We ran DFT-PBEsol on a (010) slab of Ag2SnSe3 (~13 Å thick ({110} of the parent cubic lattice), outermost Se replaced by S) and found that its average nearest-neighbor distance ⟨dNN⟩ is 2.479 Å, its thickness between the outermost atoms is 10.22 Å and its distance from a substituent to the closest unsubstituted atom of the slab is 2.386 Å.
We ran hybrid DFT (HSE06) on the (110) surface plane of MgC2 (P42/mnm) (13.9 Å thick layer) and found that its average nearest-neighbor distance ⟨dNN⟩ is 1.547 Å, its film thickness (nucleus to nucleus) is 12.36 Å and its minimum interatomic distance is 1.242 Å.
When Rb2AuI (Fm-3m) (on the lattice of Cs2AuI) is calculated with hybrid DFT (HSE06), the average nearest-neighbor distance ⟨dNN⟩ is 3.919 Å and the avg. NN distance at the Rb site (8 neighbors) is 3.919 Å.
When Rh4NiPt5 (P3m1) (at the lattice parameters of Rh4NiCu5) is calculated with DFT (r2SCAN), the average nearest-neighbor distance ⟨dNN⟩ is 2.543 Å and the avg. NN distance at the Pt site (12 neighbors) is 2.634 Å.